DFT results

Compound & Symmetry & Functional & Mean Sb–neighbor distance (4 nearest neighbors) [angstrom] \\
\hline
ordered ZnSiPSb₀.₅As₀.₅ & P1, no. 1 & DFT-r2SCAN & 2.565 \\